r2SCAN+U+rVV10 run on monoclinic cesium rubidium manganese chloride (CsRbMnCl4) (No. 11) finished: mean spins with what they induce (Mn) = 5 μB
r2SCAN+U run on monoclinic barium copper tantalum oxide (Ba3CuTa2O9) (No. 12) finished: mean spins with what they induce (Cu) = 1 μB
r²SCAN run on hexagonal silver fluoride (Ag3F4) (No. 176) finished: mean spins with what they induce (Ag) = 0.30 μB
r²SCAN run on monoclinic cesium rubidium osmium oxide (Cs2Rb3OsO6) (No. 12) finished: mean spins with what they induce (Os) = 1 μB